{"compound": "Fe3O4", "space_group": "Imma", "method": "PBEsol+U", "remark": "has imaginary modes", "ion-clamped dielectric constant": 8.19, "refractive index (RI)": 2.86, "birefringence Δn": 0.183, "below-bandgap Fresnel reflectance": 0.232, "electronic contribution to the polarizability [Å³ per formula unit]": 12.5, "highest polar longitudinal optical phonon frequency [cm⁻¹]": 653, "observed": "Fe3O4 (inverse spinel, Fd-3m): refractive index = 2.42"}
{"compound": "chalcopyrite GaAlAs2", "method": "HSE06", "ion-clamped dielectric constant": 9.37, "refractive index (RI)": 3.06, "birefringence Δn": 0.000, "below-bandgap Fresnel reflectance": 0.258, "electronic contribution to the polarizability [Å³ per formula unit]": 16.0}